Calculated properties

* InCu4Pd5 (space group P4/mmm): DFT (r2SCAN) energy above hull 33 meV/atom, cohesive energy 4.08 eV/atom, states at Fermi level 0.25 per eV per atom, unenhanced Sommerfeld coefficient 5.8 mJ/(mol K²), density 10.68 g/cm³
* CsMnGa2(PO4)3·2H2O (space group C2/c): r2SCAN+U vibrational entropy (50 K) 38 J/(mol K), vibrational entropy (100 K) 118 J/(mol K), vibrational entropy (200 K) 280 J/(mol K), vibrational entropy (298 K) 418 J/(mol K), vibrational entropy (600 K) 732 J/(mol K), vibrational entropy (1000 K) 1007 J/(mol K)